Simulation summary

[r2SCAN+rVV10] CuMnTe4 (P2/m): number of electrons in occupied 3d states per Cu atom = 9.7, occupied Cu 3d band center relative to the Fermi level = -3.50 eV, number of electrons in occupied 3d states per Mn atom = 5.4, occupied Mn 3d band center relative to the Fermi level = -3.49 eV, number of electrons in occupied 5s states per Te atom = 1.9, occupied Te 5s band center relative to the Fermi level = -11.58 eV
[DFT-r2SCAN] Cu14GeSi (Amm2): number of electrons in occupied 3p states per Si atom = 3.2, occupied Si 3p band center relative to the Fermi level = -4.91 eV
[r2SCAN+U] Cu2ZnOsO6 (C2/c): number of electrons in occupied 2p states per O atom = 4.9, occupied O 2p band centre relative to the VBM = -4.13 eV
[r2SCAN+rVV10] Cs6Au3ClF2 (C2/m): number of electrons in occupied 5p states per Cs atom = 6.0, occupied Cs 5p band centre relative to the VBM = -8.64 eV, number of electrons in occupied 5d states per Au atom = 9.9, occupied Au 5d band centre relative to the VBM = -2.20 eV, number of electrons in occupied 3p states per Cl atom = 5.8, occupied Cl 3p band centre relative to the VBM = -3.12 eV
[DFT-r2SCAN] Zr2TiNiPd3As4 (Pm): number of electrons in occupied 4d states per Pd atom = 9.2, occupied Pd 4d band center relative to the Fermi level = -3.85 eV, number of electrons in occupied 4s states per As atom = 1.6, occupied As 4s band center relative to the Fermi level = -12.10 eV, number of electrons in occupied 4p states per As atom = 3.8, occupied As 4p band center relative to the Fermi level = -4.19 eV
[DFT-r2SCAN] Nd2CdGe2 (P4/mbm): number of electrons in occupied 4p states per Ge atom = 3.1, occupied Ge 4p band center relative to the Fermi level = -2.44 eV
[DFT-r2SCAN] Ga4SnO8 (C2/m): number of electrons in occupied 4s states per Ga atom = 0.5, occupied Ga 4s band centre relative to the VBM = -5.66 eV, number of electrons in occupied 4p states per Ga atom = 0.7, occupied Ga 4p band centre relative to the VBM = -3.37 eV, number of electrons in occupied 5s states per Sn atom = 0.6, occupied Sn 5s band centre relative to the VBM = -6.40 eV
[DFT-r2SCAN] V2Fe3Ge2 (R3m): number of electrons in occupied 4p states per Ge atom = 3.2, occupied Ge 4p band centre relative to the VBM = -3.94 eV
[DFT-r2SCAN] MAX-phase Ta2GaC: number of electrons in occupied 5d states per Ta atom = 3.9, occupied Ta 5d band center relative to the Fermi level = -3.73 eV, number of electrons in occupied 4s states per Ga atom = 1.1, occupied Ga 4s band center relative to the Fermi level = -6.96 eV, number of electrons in occupied 4p states per Ga atom = 2.2, occupied Ga 4p band center relative to the Fermi level = -3.58 eV
[DFT-r2SCAN] Sc2Pd3Sn2 (R3m): number of electrons in occupied 5p states per Sn atom = 3.1, occupied Sn 5p band center relative to the Fermi level = -2.88 eV
[r2SCAN+rVV10] BaCdCl4 (P4/nbm): number of electrons in occupied 5p states per Ba atom = 6.0, occupied Ba 5p band centre relative to the VBM = -10.24 eV, number of electrons in occupied 4d states per Cd atom = 10, occupied Cd 4d band centre relative to the VBM = -6.30 eV, number of electrons in occupied 3p states per Cl atom = 5.7, occupied Cl 3p band centre relative to the VBM = -1.02 eV
[r2SCAN+rVV10] Tl2LaAcS4 (P2/m): number of electrons in occupied 6s states per Tl atom = 1.9, occupied Tl 6s band centre relative to the VBM = -4.16 eV, number of electrons in occupied 6p states per Tl atom = 0.9, number of electrons in occupied 5d states per La atom = 1.7, number of electrons in occupied 4f states per La atom = 0.2, occupied La 4f band centre relative to the VBM = -1.52 eV
[DFT-r2SCAN] ordered LaIn0.8Ga0.2 (P4/mmm): number of electrons in occupied 5d states per La atom = 2.2, occupied La 5d band center relative to the Fermi level = -1.77 eV, number of electrons in occupied 4f states per La atom = 0.1, occupied La 4f band center relative to the Fermi level = -1.00 eV, number of electrons in occupied 5s states per In atom = 1.2, occupied In 5s band center relative to the Fermi level = -5.33 eV
[DFT-r2SCAN] PdPt3In (Pnma): number of electrons in occupied 5p states per In atom = 2.1, occupied In 5p band center relative to the Fermi level = -4.53 eV
[DFT-r2SCAN] Sc4RuAu3 (P4/mmm): number of electrons in occupied 3d states per Sc atom = 1.8, occupied Sc 3d band center relative to the Fermi level = -2.37 eV, number of electrons in occupied 4d states per Ru atom = 7.5, occupied Ru 4d band center relative to the Fermi level = -2.09 eV, number of electrons in occupied 5d states per Au atom = 9.6, occupied Au 5d band center relative to the Fermi level = -5.29 eV
[DFT-r2SCAN] Sr2TiSnO6 (C2/m): number of electrons in occupied 3d states per Ti atom = 2.0, occupied Ti 3d band centre relative to the VBM = -3.04 eV, number of electrons in occupied 5s states per Sn atom = 0.6, occupied Sn 5s band centre relative to the VBM = -6.47 eV, number of electrons in occupied 5p states per Sn atom = 0.9, occupied Sn 5p band centre relative to the VBM = -3.92 eV